We ran r²SCAN on BaSrSn in Pnma, #62 and found that its constant-volume heat capacity (Cv, 50 K) is 48.0 J/(mol K), its constant-volume heat capacity (Cv, 100 K) is 66.0 J/(mol K), its constant-volume heat capacity (Cv, 200 K) is 72.6 J/(mol K), its constant-volume heat capacity (Cv, 298 K) is 73.8 J/(mol K), its constant-volume heat capacity (Cv, 600 K) is 74.7 J/(mol K) and its constant-volume heat capacity (Cv, 1000 K) is 74.7 J/(mol K).

When NbFeNiAl in F-43m, #216 is calculated with r²SCAN, the energy above hull (E_hull) is 39 meV atom⁻¹, the E_coh is 5.17 eV/atom, the D(EF) is 0.18 per eV per atom, the band value of the electronic specific heat coefficient is 1.72 mJ/(mol K²) and the calculated density is 7.35 g/cm³.